Q: What does DFT (PBEsol) give for Ta3NbC4 (P4/mmm)?
A: The S(298.15 K) is 157.20 J/(mol K).

Experiment gives Li (Na type (bcc), Im-3m) a standard entropy of 29.1 J/(mol K) (298 K).
Q: What does DFT (PBEsol) give for hexagonal close-packed Li?
A: The S(298.15 K) is 26.85 J/(mol K).